First-principles data

In$_3$AuSr (I4mm, tetragonal)
functional: r²SCAN
plasma frequency: 5.7 eV
rms Fermi velocity: 0.93 ×10⁶ m/s
spin-summed density of states at the Fermi energy: 0.38 per eV per atom
electron–phonon coupling constant λ: 0.44
λ$_{tr}$: 0.43
phonon energy at which the cumulative transport electron-phonon coupling reaches half its total: 8.6 meV

Ta$_2$SrO$_6$ (P4/mmm, tetragonal), electrons
functional: HSE06+SOC
Seebeck coefficient at 900 K and a carrier concentration of 1e+18 cm⁻³: -613 μV/K
Seebeck coefficient at 900 K and a carrier concentration of 1e+19 cm⁻³: -416 μV/K
Seebeck coefficient at 900 K and a carrier concentration of 1e+20 cm⁻³: -225 μV/K
Seebeck coefficient at 900 K and a carrier concentration of 1e+21 cm⁻³: -72 μV/K

C$_{12}$H$_{14}$Br$_2$I$_4$N$_2$Pb (P2$_1$/c, monoclinic)
functional: r²SCAN+rVV10
distance to the convex hull: 166 meV per atom
cohesive energy: 4.35 eV atom⁻¹
mass density: 3.17 g/cc
formation enthalpy with spin-orbit coupling: -0.148 eV atom⁻¹

Th$_2$O$_9$P$_2$ (Cmce, orthorhombic), at 300 K
functional: r²SCAN
phonon frequency below which 50% of the heat is carried for a grain size of 100 nm: 53 cm^-1
phonon frequency below which 90% of the heat is carried for a grain size of 100 nm: 225 cm^-1

In$_2$Na$_2$SiS$_6$ (Cc, monoclinic)
functional: r²SCAN
ratio of bulk modulus to shear modulus: 2.28
longitudinal acoustic velocity: 3.63 km/s
sound velocity v$_T$ (shear mode): 1.91 km/s
average sound velocity: 2.13 km/s
Debye temperature θ$_D$: 217 K
κ$_{ph}$,min: 0.48 W m⁻¹ K⁻¹

Fe6Ni5Rh (Cmmm)
functional: r²SCAN
d$_{NN}$(Fe–Ni): 2.49 Å
distance between nearest nickel atoms: 2.49 Å
d$_{NN}$(Fe–Rh): 2.56 Å

Rh$_3$Fe$_5$ (Im-3m, cubic)
functional: r²SCAN
single-crystal elastic constant C11: 318 GPa
single-crystal elastic constant C12: 155 GPa
single-crystal elastic constant C44: 124 GPa

NaK$_3$Rb$_2$F$_6$ (C2/m, monoclinic)
functional: r²SCAN shifted to the HSE06 gap
direct absorption edge (α = 1 μm⁻¹): 7.98 eV
calculated energy difference ΔE (absorption onset minus band gap): 0.06 eV
direct absorption edge (α = 10 μm⁻¹): 8.74 eV
direct optical absorption coefficient α at λ = 589 nm: 0.00 per μm
theoretical maximum power conversion efficiency of a 0.5 μm thick solar cell from direct absorption: 0.0 %